First-principles data

According to DFT-r2SCAN, Ag1 Ba2 Pt2 (Immm, no. 71) has an energy above the hull (EAH) of 28 meV per atom, a cohesive energy per atom of 4.35 eV/atom, a density of states at the Fermi energy of 0.32 per eV per atom, a band-structure Sommerfeld coefficient γ_band of 3.80 mJ/(mol K²), a calculated density of 9.74 g cm⁻³ and a formation energy with SOC of -0.655 eV/atom.
At the PBEsol+DMFT level, a (001) surface slab of Cr1 W1 (about 12 Å thick, with Ta for the outermost W) shows a linear specific heat coefficient γ of 7.444 mJ/(mol K²).